Simulation summary

## Na2ThSb2 (space group P-3m1, No. 164), temperature: 600, carriers: holes, doping: 19
strained cells' stresses (r2SCAN+rVV10) results
longitudinal modulus, as AMSET was given it: 69 GPa

## SrLaFeN2 (space group P4/nmm, No. 129)
r²SCAN results
formation energy: -0.94 eV/atom

## Rb3HgCl5 (space group Fm-3m)
r2SCAN+rVV10 results
formation energy: -1.73 eV/atom

## Ga2Si3O7 (space group Cmc21, No. 36)
HSE results
computed least direct gap: 1.47 eV